First-principles data

BaCO3(101) (Pnma) contacted by Pt(100) (Fm-3m); r2SCAN+rVV10 with HSE06 band edges (remark: this method failed a lab check: a barrier's change between two metals on one substrate); electron barrier: 3.64 eV; hole barrier: 2.63 eV
a-Y2Zr2O7/ML WSe2 heterojunction; r2SCAN with hybrid band edges (remark: a learned potential made the glass; this method failed its lab check); electron barrier: 1.935 eV; hole barrier: 2.029 eV